Ag2CrO4 in Fd-3m, electrons; r²SCAN+SOC (remark: The undoped crystal's own electrons and holes change the coefficient by 10 μV/K or more up to 10¹⁸ per cm³ at 900 K, and the second set's often at heavier doping and lower temperature too. Those values hang on the gap, and on giving electrons and holes the same relaxation time. r2SCAN usually makes a gap too narrow. HSE06 gives these bands a gap of 2.42 eV); Seebeck coefficient at 300 K (doping 1e+18 per cm³): -737 μV/K; Seebeck coefficient at 300 K (doping 1e+19 per cm³): -539 μV/K; Seebeck coefficient at 300 K (doping 1e+20 per cm³): -345 μV/K; Seebeck coefficient at 300 K (doping 1e+21 per cm³): -171 μV/K
orthorhombic SnCa2, holes in the valence band; r²SCAN+SOC (remark: The undoped crystal's own electrons and holes change the coefficient by 10 μV/K or more up to 10¹⁹ per cm³ at 600 K and up to 10²⁰ at 900 K, and the second set's often at heavier doping and lower temperature too. Those values, of which some even have their sign reversed, hang on the gap, and on giving electrons and holes the same relaxation time. r2SCAN usually makes a gap too narrow. HSE06 gives these bands a gap of 0.37 eV); Seebeck coefficient at 300 K (doping 1e+18 per cm³): 413 μV/K; Seebeck coefficient at 300 K (doping 1e+19 per cm³): 224 μV/K; Seebeck coefficient at 300 K (doping 1e+20 per cm³): 76 μV/K; Seebeck coefficient at 300 K (doping 1e+21 per cm³): 11 μV/K
CdGa4Sb4S in R3m, electrons; HSE06+SOC; Seebeck coefficient at 300 K (doping 1e+18 per cm³): -175 μV/K; Seebeck coefficient at 300 K (doping 1e+19 per cm³): -61 μV/K; Seebeck coefficient at 300 K (doping 1e+20 per cm³): -46 μV/K
GeB4O7 in Pmn2_1, holes in the valence band; r²SCAN+SOC; Seebeck coefficient at 300 K (doping 1e+18 per cm³): 584 μV/K; Seebeck coefficient at 300 K (doping 1e+19 per cm³): 387 μV/K; Seebeck coefficient at 300 K (doping 1e+20 per cm³): 202 μV/K; Seebeck coefficient at 300 K (doping 1e+21 per cm³): 86 μV/K
WBaO4 in Cmcm, electron carriers; HSE06+SOC; Seebeck coefficient at 300 K (doping 1e+18 per cm³): -454 μV/K; Seebeck coefficient at 300 K (doping 1e+19 per cm³): -261 μV/K; Seebeck coefficient at 300 K (doping 1e+20 per cm³): -104 μV/K; Seebeck coefficient at 300 K (doping 1e+21 per cm³): -62 μV/K
Zn2NI in Pnma, holes in the valence band; HSE06+SOC; Seebeck coefficient at 300 K (doping 1e+18 per cm³): 619 μV/K; Seebeck coefficient at 300 K (doping 1e+19 per cm³): 422 μV/K; Seebeck coefficient at 300 K (doping 1e+20 per cm³): 241 μV/K; Seebeck coefficient at 300 K (doping 1e+21 per cm³): 119 μV/K
Ca3SeO6 in R-3, holes; HSE06+SOC; Seebeck coefficient at 300 K (doping 1e+18 per cm³): 750 μV/K; Seebeck coefficient at 300 K (doping 1e+19 per cm³): 552 μV/K; Seebeck coefficient at 300 K (doping 1e+20 per cm³): 354 μV/K; Seebeck coefficient at 300 K (doping 1e+21 per cm³): 161 μV/K
SNAS (NbAl3Sr3Si2O14), electron carriers; HSE06+SOC (remark: The electrons are so heavy that they may hop rather than move in bands, which the calculation assumes); Seebeck coefficient at 300 K (doping 1e+18 per cm³): -778 μV/K; Seebeck coefficient at 300 K (doping 1e+19 per cm³): -579 μV/K; Seebeck coefficient at 300 K (doping 1e+20 per cm³): -380 μV/K; Seebeck coefficient at 300 K (doping 1e+21 per cm³): -176 μV/K
β-In2S3, holes in the valence band; r²SCAN+SOC; Seebeck coefficient at 300 K (doping 1e+18 per cm³): 632 μV/K; Seebeck coefficient at 300 K (doping 1e+19 per cm³): 433 μV/K; Seebeck coefficient at 300 K (doping 1e+20 per cm³): 233 μV/K; Seebeck coefficient at 300 K (doping 1e+21 per cm³): 35 μV/K
Sr3P3N7 in P2/c, holes in the valence band; r²SCAN+SOC; Seebeck coefficient at 300 K (doping 1e+18 per cm³): 655 μV/K; Seebeck coefficient at 300 K (doping 1e+19 per cm³): 457 μV/K; Seebeck coefficient at 300 K (doping 1e+20 per cm³): 262 μV/K; Seebeck coefficient at 300 K (doping 1e+21 per cm³): 83 μV/K
half-Heusler NiDySb, holes in the valence band; r²SCAN+SOC (remark: The undoped crystal's own electrons and holes change the coefficient by 10 μV/K or more up to 10¹⁹ per cm³ at 600 K and up to 10²⁰ at 900 K, and the second set's often at heavier doping and lower temperature too. Those values hang on the gap, and on giving electrons and holes the same relaxation time. In the DFT code and without spin-orbit coupling, HSE06 gives these bands a gap of 0.45 eV); Seebeck coefficient at 300 K (doping 1e+18 per cm³): 478 μV/K; Seebeck coefficient at 300 K (doping 1e+19 per cm³): 285 μV/K; Seebeck coefficient at 300 K (doping 1e+20 per cm³): 121 μV/K; Seebeck coefficient at 300 K (doping 1e+21 per cm³): 33 μV/K
BiTeSe in C2/m, holes; HSE06+SOC; Seebeck coefficient at 300 K (doping 1e+18 per cm³): 133 μV/K; Seebeck coefficient at 300 K (doping 1e+19 per cm³): 188 μV/K; Seebeck coefficient at 300 K (doping 1e+20 per cm³): 114 μV/K; Seebeck coefficient at 300 K (doping 1e+21 per cm³): 49 μV/K